At the PBEsol level, Al2Co (space group I4/mmm, tetragonal) shows a cell volume V (Z = 2) of 75.37 Å³.
According to r²SCAN, SnTi3 (space group Pm-3n, cubic) has a cell volume V (Z = 2) of 142.9 Å³.
At the HSE06 level, Cu7O9Sr2 (space group P2/m, monoclinic) shows a cell volume V of 243.0 Å³, a number of atoms in the cell of 18 and a volume per atom of 13.50 Å³.
At the r²SCAN level, CPd2 (space group I4/mcm, tetragonal) (remark: doubtful) shows a cell volume V (Z = 4) of 148.9 Å³ and a volume per atom of 12.41 Å³.
According to HSE06, In6Al2P5As3 (space group Cm) has a cell volume V of 807.1 Å³ and a number of formula units Z of 2.
At the r²SCAN level, LaCu2P2 (space group P-3m1) shows a cell volume V of 92.10 Å³ and a number of atoms in the cell of 5.
At the LDA level, CuAl3As2Te2 (space group P-4m2) shows a cell volume V of 193.0 Å³ and a number of formula units Z of 1.
According to r2SCAN+rVV10, As3Mn2SbSr2 (space group Imm2, orthorhombic) has a cell volume V of 385.4 Å³, a number of atoms in the cell of 16 and a volume per atom of 24.09 Å³.